Calculated properties

single-layer WS2 in contact with Co(10-10) by r2SCAN+rVV10 -> work of separation without relaxation 1.11 J m-2, out-of-plane spacing between the 2D layer and the electrode 2.09 angstrom, WF of the contact 4.84 eV, vacuum level shift on adding the 2D layer -0.312 eV
Pd3La2Ca (P4/mmm, #123), Y_La, 1 in 8 by DFT-LDA -> N(E) within ~0.4 eV of E_F 0.645 states/eV per atom
KBOF2 (P21/c, #14), S_F, site 4e at 0.09 0.72 0.37, in the growth that favours it most by r2SCAN with HSE06 band edges -> formation energy at the VBM for charge state 0 2.18 eV, formation energy at the VBM for charge state -1 6.04 eV
GaNi4Ge (Pmc21, #26) by r2SCAN meta-GGA -> unscreened Drude plasma energy 2.99 eV, lowest principal unscreened plasma frequency 2.43 eV, lowest plasmon energy 18.50 eV, −ε_1/ε_2 at 633 nm 0.34, α_s (opaque sample) 39 %, visible light transmission (VLT) through a 10 nm film 31 %